First-principles data

Task: estimate the HSE06 result for the H-Cl pair (Hᵢ–Cl_S) in cubic zinc monosulfide.
Answer: metastable transition level above valence band (+1/0) 0.77 eV and metastable transition level below conduction band (+1/0) 2.60 eV

Task: estimate the r2SCAN result for the vacancy-Al pair (V_O–Al_Ge) in argutite (germanium(IV) oxide).
Answer: metastable transition level above valence band (+1/0) 2.08 eV and metastable transition level above valence band (0/-1) 1.82 eV

Q: What does r2SCAN give for the Sr-In pair (Sr_Hf–In_Hf) in monoclinic hafnium(IV) oxide (remark: the host may rearrange around In_Hf–Sr_Hf(-1))?
A: The metastable transition level above valence band (-1/-2) is 0.72 eV.

Q: What does r2SCAN give for the Zr-Zr pair (Zr_Sc–Zr_Sc) in cubic scandium sesquioxide?
A: The metastable transition level above valence band (+2/+1) is 3.95 eV and the metastable transition level above valence band (+1/0) is 3.92 eV.

Task: estimate the r2SCAN result for the H-vacancy pair (Hᵢ–V_N) in wurtzite aluminium nitride in P6₃mc.
Answer: metastable transition level above valence band (+1/0) 2.43 eV

Q: What does HSE06 give for a vacancy of Ga next to a vacancy of O in beta-Ga2O3 in C2/m (remark: v_Ga–v_O can rearrange into a lower defect)?
A: The metastable transition level above valence band (+1/0) is 0.93 eV and the metastable transition level below conduction band (+1/0) is 3.25 eV.

Q: What does r2SCAN give for N on O's site next to a vacancy of O in hexagonal La2O3 in P-3m1 (remark: a level of N_O–v_O may be missing)?
A: The metastable transition level above valence band (+5/+4) is 0.38 eV, the metastable transition level above valence band (+4/+3) is 1.15 eV and the metastable transition level above valence band (+3/+2) is 0.78 eV.

Task: estimate the r2SCAN result for the vacancy-P pair (V_Si–P_Si) in tetragonal hafnium(IV) silicate in I4₁/amd (remark: P_Si–v_Si(-5) has rearranged away from the named sites; P_Si–v_Si(-5) may not be converged; P_Si–v_Si can rearrange into a lower defect).
Answer: metastable transition level above valence band (-4/-5) 4.69 eV